Ga4SnO7 (Pmn21, #31) was studied in DFT-r2SCAN, where its second-order elastic constant C11 equals 98.3 GPa, its second-order elastic constant C12 equals 31.1 GPa, its second-order elastic constant C13 equals 17.0 GPa, its second-order elastic constant C22 equals 103 GPa, its second-order elastic constant C23 equals 16.0 GPa and its second-order elastic constant C33 equals 68.0 GPa.
Within DFT-r2SCAN, Sr2PdIn3 (Cm, #8) is found to have a second-order elastic constant C11 of 63.8 GPa, a second-order elastic constant C12 of 31.8 GPa, a second-order elastic constant C13 of 31.4 GPa, a second-order elastic constant C22 of 90.1 GPa, a second-order elastic constant C23 of 35.3 GPa and a second-order elastic constant C33 of 69.1 GPa.
Within DFT-r2SCAN, Y2FeRh4B4 (Fmmm, #69) is found to have a second-order elastic constant C44 of 106 GPa, a second-order elastic constant C55 of 94.0 GPa and a second-order elastic constant C66 of 105 GPa.
Within DFT-r2SCAN, Ga2Hf5N3 (R-3m, #166) is found to have a second-order elastic constant C11 of 352 GPa, a second-order elastic constant C12 of 96.8 GPa, a second-order elastic constant C13 of 120 GPa, a second-order elastic constant C33 of 300 GPa, a second-order elastic constant C44 of 132 GPa and a second-order elastic constant C14 of -6.7 GPa.
Within r²SCAN+rVV10 and r²SCAN, ordered SnTe0.25S0.75 (Pm, #6) is found to have a second-order elastic constant C11 of 36.8 GPa, a second-order elastic constant C12 of 30.3 GPa, a second-order elastic constant C13 of 17.2 GPa, a second-order elastic constant C22 of 76.9 GPa, a second-order elastic constant C23 of 16.1 GPa and a second-order elastic constant C33 of 52.2 GPa.
Within DFT-r2SCAN, AgCu3F9 (P21/m, #11) is found to have a second-order elastic constant C11 of 114 GPa, a second-order elastic constant C12 of 45.2 GPa, a second-order elastic constant C13 of 62.1 GPa, a second-order elastic constant C22 of 143 GPa, a second-order elastic constant C23 of 31.4 GPa and a second-order elastic constant C33 of 116 GPa.
CuGa2GeO6 (P1, #1) was studied in DFT-r2SCAN, where its second-order elastic constant C24 equals 49.6 GPa, its second-order elastic constant C25 equals -0.7 GPa, its second-order elastic constant C26 equals 7.7 GPa, its second-order elastic constant C34 equals 36.1 GPa, its second-order elastic constant C35 equals -15.2 GPa and its second-order elastic constant C36 equals 8.6 GPa.
Within r²SCAN+rVV10, C12H14N2S6 (P-1, #2) is found to have a second-order elastic constant C45 of 0.0 GPa, a second-order elastic constant C46 of 0.4 GPa and a second-order elastic constant C56 of -0.4 GPa.